Simulation summary

tetragonal Al3N2P [No. 119], germanium replacing phosphorus, 1 in every 9 substituted; PET-OMat-S (machine-learned potential); substitution energy: 1.8 eV